Simulation summary

formula	symmetry	system	method	result	observed
MgPd2	Pnma	-	r2SCAN+rVV10	density 8.69 g/cm³; energy above competing phases -11 meV/atom; cohesive energy 4.14 eV/atom; states at Fermi level 0.20 per eV per atom	-
hexagonal ScNiAs	P6₃mc	-	r²SCAN	density 6.22 g/cm³; energy above competing phases 34 meV/atom; cohesive energy 4.91 eV/atom	-
orthorhombic KHgAsO₄	Fdd2	-	r²SCAN	density 5.91 g/cm³; energy above competing phases -1 meV/atom; cohesive energy 3.54 eV/atom	-
orthorhombic SrTb₂MgO₅	Immm	-	r²SCAN	density 7.02 g/cm³; energy above competing phases 58 meV/atom	-
orthorhombic LiYZr₂O₆	Pca2₁	-	r²SCAN	density 5.09 g/cm³; energy above competing phases 19 meV/atom; cohesive energy 6.95 eV/atom	-
monoclinic CoNi₃Zn₂P₂	Pm	-	r²SCAN	density 7.34 g/cm³; cohesive energy 3.86 eV/atom; states at Fermi level 0.46 per eV per atom	-
orthorhombic ferroferric oxide (Fe₃O₄)	Imma	-	PBE+U	density 4.96 g/cm³	Fe3O4 (magnetite, Fd-3m): density 5.1 g/cm³ (296 K)
tetragonal LiBaP	P4/nmm	-	r²SCAN	density 3.93 g/cm³; energy above competing phases -38 meV/atom; cohesive energy 3.44 eV/atom	-
trigonal GeAs₄Te₄	P3̄m1	-	r2SCAN+rVV10	density 6.34 g/cm³; energy above competing phases 59 meV/atom; cohesive energy 2.89 eV/atom; states at Fermi level 0.06 per eV per atom	-
La3Ir9Pb2B4	C2/m	no spin	r²SCAN	density 14.61 g/cm³; cohesive energy 6.51 eV/atom; states at Fermi level 0.32 per eV per atom	-
rhombohedral Sc₂CI₂	R3̄m	-	r2SCAN+rVV10	density 5.10 g/cm³; energy above competing phases 24 meV/atom; cohesive energy 4.91 eV/atom	-
orthorhombic ZrCo₂NiB₂	Cmmm	-	r²SCAN	density 7.83 g/cm³; energy above competing phases 72 meV/atom; cohesive energy 5.85 eV/atom; states at Fermi level 0.47 per eV per atom	-
trigonal Lu₂TeI₂	P3̄m1	-	r2SCAN+rVV10	density 7.57 g/cm³; cohesive energy 4.20 eV/atom; states at Fermi level 0.395 per eV per atom	-
orthorhombic barium zirconium sulfide (BaZrS₃)	Cmc2₁	-	r2SCAN+rVV10	density 4.26 g/cm³; cohesive energy 5.57 eV/atom	-
monoclinic CsInSnS₄	P2₁/m	-	GGA-PBE	density 3.86 g/cm³; cohesive energy 3.38 eV/atom	CsInSnS4 (α, orthorhombic): density 3.848 g/cm³ (calculated from X-ray cell)
YRuGe	Pnma	-	r²SCAN	density 7.80 g/cm³; energy above competing phases 47 meV/atom; cohesive energy 5.53 eV/atom; states at Fermi level 0.77 per eV per atom	-